DFT results

r2SCAN with HSE06 band edges predicts that a fluorine dopant on an oxygen site in Ba(NO3)Cl (Pnma) (Wyckoff position 8d at (0.07, 0.55, 0.35), chemical potentials set by the host's decomposition phases) (remark: further charges may be stable) has a formation energy with the Fermi level at midgap of 2.07 eV.